Simulation summary

Task: estimate the r2SCAN result for copper(II) oxide (CuO) (space group P4$_2$/mmc) (temperature: 600 K).
Answer: a-axis lattice thermal conductivity 25 W m-1 K-1, κ$_L$,b 25 W m-1 K-1 and c-axis phonon thermal conductivity k$_{ph}$ 15 W m-1 K-1

Q: What does r²SCAN+rVV10 give for BeCdSn$_2$As$_4$ (space group I$\bar{4}$) (temperature: 600 K)?
A: The lattice thermal conductivity is 5.2 W m-1 K-1, the phonon thermal conductivity of the isotopically pure crystal is 5.3 W m-1 K-1, the lattice contribution to the thermal conductivity with 100 nm grains is 2.8 W m-1 K-1, the lattice thermal diffusivity (D$_{lat}$) is 3.2 mm²/s, the isochoric heat capacity per unit volume is 1.63 MJ/(m³ K) and the specific-heat-weighted anharmonic phonon linewidth in percent of frequency is 1.7.